Ir7NiFe4 (P-3m1)
functional: r2SCAN
volume: 13 Å³/atom

NbTiCuO5 (P21)
functional: HSE06
electronic permittivity: 4.42
lowest optical vibration at Γ: 65 cm⁻¹
highest vibration at Γ, with the longitudinal shift: 997 cm⁻¹